DFT results

We ran DFT-PBE on Bi4Ni3 (space group C2/m, No. 12) and found that its unit cell volume is 301.2 Å³ and its number of atoms in the cell is 14.

We ran DFT (r2SCAN) on Nb2Pt7 (space group C2/m) and found that its volume of the conventional unit cell is 292.2 Å³ and its number of formula units Z is 2.

When Nb5Ba2O9 (space group P4/mmm, No. 123) is calculated with DFT (r2SCAN), the volume of the unit cell is 213.9 Å³ and the number of formula units Z is 1.

When W2HBr5 (space group Amm2, No. 38) is calculated with r2SCAN+U+rVV10, the cell volume V is 448.0 Å³ and the number of atoms in the cell is 16.